Calculated properties

HfIn2Li2Zn (space group I4mm) by PET-OMAD-S (machine-learned potential) => unit cell volume 422.9 Å³, number of atoms in the cell 24, volume per atom 17.62 Å³
LiThCu4 (space group Cmmm) by r²SCAN => unit cell volume 186.2 Å³, number of atoms in the cell 12
Al2As2InP (space group P3m1) by PET-OMat-S (machine-learned potential) => unit cell volume (12 atoms) 293.4 Å³, volume per atom 24.45 Å³
CdPtSr2 (space group R3m) by GGA-PBEsol => unit cell volume (hexagonal axes) 417.2 Å³, number of atoms in the cell 12, volume per atom 34.76 Å³
Au2InLu (space group Fm-3m) by MACE-MPA-0 (machine-learned potential) => unit cell volume 330.9 Å³, number of formula units Z 4
Cs2SO4 (space group Fddd) by r²SCAN => unit cell volume 1236 Å³, number of atoms in the cell 56, volume per atom 22.07 Å³
K2CrF6 (space group P63mc) by r2SCAN+U => unit cell volume (Z = 2) 259.9 Å³
C5NbTa4 (space group I4/mmm) by PET-OMat-S (machine-learned potential) => unit cell volume 225.3 Å³, number of atoms in the cell 20, volume per atom 11.27 Å³
LaZn3Si2 (space group P6/mmm) by GGA-PBE => unit cell volume (6 atoms) 111.7 Å³
Y2PtP2S (space group R-3m) by r2SCAN+rVV10 => unit cell volume (hexagonal axes) 346.5 Å³, number of atoms in the cell 18
S2SeTeZr2 (space group P3m1) by DFT-LDA => unit cell volume 140.7 Å³, number of formula units Z 1, volume per atom 23.45 Å³
NiMn2SbO6 (space group P1) by PBE+U => unit cell volume (Z = 1) 114.8 Å³, volume per atom 11.48 Å³
O4SiSn (space group P2) by revPBE+D3(BJ) => unit cell volume 255.2 Å³, number of formula units Z 3
Eu4Zn3Si5 (space group P-6m2) by PBE+U => unit cell volume 276.4 Å³, number of atoms in the cell 12
NiAs-type titanium monosulfide by GGA-PBE => unit cell volume (4 atoms) 59.43 Å³
Ga2MnO2S2 (space group C2) by HSE (remark: not the ground state) => unit cell volume (14 atoms) 242.4 Å³
half-Heusler AsCdNa by r²SCAN => unit cell volume (12 atoms) 281.1 Å³
Ag2SnTl3Zr2 (space group Fmmm) by HISS => unit cell volume (32 atoms) 685.4 Å³, volume per atom 21.42 Å³
AgLiO2 (space group Cmme) by r²SCAN => unit cell volume 181.0 Å³, number of atoms in the cell 16
AlAs3Ga4Sb2 (space group R3m) by GGA-PBEsol => unit cell volume (hexagonal axes) 750.7 Å³, number of formula units Z 3, volume per atom 25.02 Å³
Ge4Si (space group I4_1/amd) by r²SCAN => unit cell volume (20 atoms) 444.0 Å³, volume per atom 22.20 Å³
AgCdI3 (space group C2/m) by PET-OMAD-S (machine-learned potential) => unit cell volume (Z = 4) 688.2 Å³
CsPrS4Ti (space group P2_1/m) by r2SCAN+rVV10 => unit cell volume 406.4 Å³, number of formula units Z 2
CsHgKTe (space group F-43m) by PET-OMat-S (machine-learned potential) => unit cell volume 682.1 Å³, number of formula units Z 4
arsenopyrite-type AsFeTe by r²SCAN => unit cell volume 214.8 Å³, number of atoms in the cell 12, volume per atom 17.90 Å³
CuSbYb (space group P6_3/mmc) by r²SCAN => unit cell volume (6 atoms) 133.9 Å³
CoGe2Ir3Si2 (space group P4mm) by PET-OMat-S (machine-learned potential) => unit cell volume (8 atoms) 114.0 Å³, volume per atom 14.25 Å³
Al3B3N4P2 (space group P3m1) by PBE+D3(BJ) (remark: doubtful: the cell may not be fully relaxed) => unit cell volume 192.5 Å³, number of atoms in the cell 12, volume per atom 16.04 Å³
Na2Li7Sb3 (space group P-3m1) by optB86b-vdW => unit cell volume 226.4 Å³, number of atoms in the cell 12, volume per atom 18.87 Å³
Sc2SeSi (space group Cmcm) by r2SCAN+rVV10 => unit cell volume 304.0 Å³, number of formula units Z 4
CNNb4 (space group P-3m1) by AM05 => unit cell volume 81.33 Å³, number of atoms in the cell 6
NSc2Ta2 (space group P-1) by r²SCAN => unit cell volume 1258 Å³, number of formula units Z 15